1. La6Si2Bi (Immm): DFT-r2SCAN energy above hull 47 meV/atom, cohesive energy 4.58 eV/atom, states at Fermi level 0.71 per eV per atom, unenhanced Sommerfeld coefficient 15.03 mJ/(mol K²), density 6.46 g/cm³, formation energy with spin-orbit coupling -0.662 eV/atom
2. calcium palladium arsenide Ca3Pd2As4 (C2/m): DFT-r2SCAN energy above hull 75 meV/atom, cohesive energy 3.83 eV/atom, states at Fermi level 0.25 per eV per atom, unenhanced Sommerfeld coefficient 5.31 mJ/(mol K²), density 5.62 g/cm³
3. BaLa2Zn3 (P4/mmm): DFT-r2SCAN energy above hull 39 meV/atom, cohesive energy 2.66 eV/atom, states at Fermi level 0.70 per eV per atom, unenhanced Sommerfeld coefficient 9.90 mJ/(mol K²), density 5.91 g/cm³
4. Ce2PI2 (P-3m1): r2SCAN+rVV10 energy above hull 0.0 meV/atom, cohesive energy 4.74 eV/atom, states at Fermi level 0.45 per eV per atom, unenhanced Sommerfeld coefficient 5.25 mJ/(mol K²), density 5.50 g/cm³, formation energy with spin-orbit coupling -1.700 eV/atom
5. LiPr2RhO6 (P21/c): DFT-r2SCAN energy above hull 0.0 meV/atom, states at Fermi level 0.12 per eV per atom, unenhanced Sommerfeld coefficient 2.7 mJ/(mol K²), density 6.73 g/cm³, net moment without 4f moments 2 μB per formula unit
6. intermetallic NiCu4Al5 (C2/m): DFT-r2SCAN energy above hull 31 meV/atom, cohesive energy 4.13 eV/atom, states at Fermi level 0.23 per eV per atom, unenhanced Sommerfeld coefficient 5.5 mJ/(mol K²), density 5.54 g/cm³
7. anti-ThCr2Si2-type BiCe2O2: DFT-r2SCAN energy above hull 0.0 meV/atom, cohesive energy 6.05 eV/atom, states at Fermi level 1.02 per eV per atom, unenhanced Sommerfeld coefficient 12.00 mJ/(mol K²), density 7.91 g/cm³, formation energy with spin-orbit coupling -2.875 eV/atom
8. intermetallic SrAgGaSn2 (I-4m2): DFT-r2SCAN energy above hull 62 meV/atom, cohesive energy 3.14 eV/atom, states at Fermi level 0.24 per eV per atom, unenhanced Sommerfeld coefficient 2.80 mJ/(mol K²), density 6.38 g/cm³, formation energy with spin-orbit coupling -0.340 eV/atom
9. intermetallic Hf3Ti2Cu3 (Immm): DFT-r2SCAN energy above hull 86 meV/atom, cohesive energy 5.08 eV/atom, states at Fermi level 0.96 per eV per atom, unenhanced Sommerfeld coefficient 18.08 mJ/(mol K²), density 10.13 g/cm³, formation energy with spin-orbit coupling -0.064 eV/atom
10. intermetallic Ru2CrAl (P4/mmm): DFT-r2SCAN energy above hull 44 meV/atom, cohesive energy 5.25 eV/atom, states at Fermi level 0.94 per eV per atom, unenhanced Sommerfeld coefficient 8.92 mJ/(mol K²), density 8.83 g/cm³
11. intermetallic BaCuGa3 (Cmcm): DFT-r2SCAN energy above hull 42 meV/atom, cohesive energy 3.28 eV/atom, states at Fermi level 0.38 per eV per atom, unenhanced Sommerfeld coefficient 4.45 mJ/(mol K²), density 6.41 g/cm³
12. lanthanum aluminum silicide LaAlSi (I-4m2): DFT-r2SCAN energy above hull 34 meV/atom, cohesive energy 4.77 eV/atom, states at Fermi level 0.17 per eV per atom, unenhanced Sommerfeld coefficient 1.23 mJ/(mol K²), density 4.66 g/cm³